DFT results

Calculations on C4H5F2NO2 in P21/c with MACE-MPA-0+D3(BJ) (machine-learned potential) (remark: doubtful: it relaxed to a cell whose proportions differ from the given one's by over 8%) yield a unit cell volume of 550.3 Å³, a number of formula units Z of 4 and a volume per atom of 9.826 Å³.
Calculations on TaV5 in P-62m with SevenNet-0 (machine-learned potential) yield a unit cell volume of 87.43 Å³, a number of formula units Z of 1 and a volume per atom of 14.57 Å³.
Calculations on BiO10P2Sb in P-1 with MACE-MPA-0 (machine-learned potential) yield a unit cell volume (Z = 1) of 192.6 Å³.
Calculations on CdSe2Zn in P3m1 with WC yield a unit cell volume of 100.4 Å³, a number of formula units Z of 1 and a volume per atom of 25.11 Å³.
Calculations on Ag2InTi in P2/m with PET-OMat-S (machine-learned potential) yield a unit cell volume (Z = 1) of 75.39 Å³.
Calculations on AgAl2PtRu2 in P4mm with SevenNet-0 (machine-learned potential) (remark: doubtful: it relaxed to a cell whose proportions differ from the given one's by over 8%) yield a unit cell volume (Z = 1) of 88.29 Å³ and a volume per atom of 14.72 Å³.
Calculations on F6TiV in R-3 with r2SCANh yield a unit cell volume (hexagonal axes, Z = 3) of 334.8 Å³ and a volume per atom of 13.95 Å³.
Calculations on GeSc2Te4 in I-4 with r²SCAN yield a unit cell volume (14 atoms) of 524.9 Å³.
Calculations on LaSn2IBr6 in P21 with r2SCAN+rVV10 yield a unit cell volume (20 atoms) of 649.6 Å³.
Calculations on NbRhSn in F-43m with HSE06 yield a unit cell volume (Z = 4) of 230.8 Å³.
Calculations on CdS3Se2Zn4 in R3m with r2SCAN+rVV10 yield a unit cell volume (hexagonal axes, 30 atoms) of 649.5 Å³.
Calculations on LiNaS4Ta2 in P-3m1 with LDA+SOC yield a unit cell volume of 126.5 Å³ and a number of formula units Z of 1.
With LAK, we obtain for zinc phosphorus trisulfide in C2/m a unit cell volume of 419.8 Å³ and a number of formula units Z of 2.
With PBEsol, we obtain for Ga3As2Sb in I-4m2 a unit cell volume of 294.9 Å³, a number of atoms in the cell of 12 and a volume per atom of 24.58 Å³.
With r2SCAN+rVV10, we obtain for BaCu2S2 in P-3m1 a unit cell volume of 98.75 Å³, a number of formula units Z of 1 and a volume per atom of 19.75 Å³.
With r²SCAN, we obtain for FNbO4Zr in P2221 a unit cell volume of 186.6 Å³ and a number of formula units Z of 2.